First-principles data

At the HSE06 level, the (010) surface of RuCo5Al6 [Cmmm] (18.1 Å film) shows a calculated band gap of 0.00 eV.